GaHgTeI (P3m1) / mBEEF / orientationally averaged effective hole mass (harmonic average) 0.387 m0